First-principles data

When Y6Ga2O in Fm-3m is calculated with DFT (r2SCAN), the conventional cell volume is 854.7 Å³ and the number of formula units Z is 4.
When Au2AlGaSe4 in I-4 is calculated with PET-OMAD-S (machine-learned potential), the conventional cell volume is 384.8 Å³ and the number of formula units Z is 2.
We ran r2SCAN+rVV10 on Rb3Ce2TbS6 in C2/m and found that its conventional cell volume is 690.7 Å³ and its number of formula units Z is 2.
We ran hybrid DFT (HSE06) on MgMnTeO6 in P-31c and found that its conventional cell volume is 193.1 Å³ and its number of formula units Z is 2.
When Al2BNAsP in Cm is calculated with DFT (r2SCAN), the conventional cell volume is 174.7 Å³ and the number of formula units Z is 2.
We ran DFT (r2SCAN) on Pb2TeO6 in P312 and found that its conventional cell volume (9 atoms) is 138.4 Å³.
When La3Pt4Sb4 in Immm is calculated with DFT (r2SCAN), the conventional cell volume (22 atoms) is 543.0 Å³ and the volume per atom is 24.68 Å³.
We ran PET-MAD-S 1.6 (machine-learned potential) on 4H-GeC in P63mc and found that its conventional cell volume (Z = 4) is 95.36 Å³.
We ran DFT (r2SCAN) on Cs2ReClF6 in C2/m and found that its conventional cell volume (Z = 2) is 444.8 Å³.
When RbMg3ZnPAs2 in Pmm2 is calculated with r2SCANh, the conventional cell volume (Z = 1) is 194.9 Å³.
When NaPtO6I in P312 is calculated with TM, the conventional cell volume is 116.6 Å³, the number of atoms in the cell is 9 and the volume per atom is 12.96 Å³.
We ran SOGGA on Rh2Pd3 in I4/mmm and found that its conventional cell volume is 139.6 Å³ and its number of atoms in the cell is 10.
We ran MACE-MPA-0 (machine-learned potential) on As2SSe2 in Immm and found that its conventional cell volume (10 atoms) is 230.8 Å³.
When Ba3W2N6 in I4/mmm is calculated with DFT-PBEsol, the conventional cell volume (22 atoms) is 358.1 Å³.
When Al in Fm-3m is calculated with MACE-MPA-0 (machine-learned potential), the conventional cell volume is 65.88 Å³, the number of atoms in the cell is 4 and the volume per atom is 16.47 Å³.
We ran DFT-PBEsol on NbPd5Zn in P4/mmm and found that its conventional cell volume is 107.4 Å³ and its number of formula units Z is 1.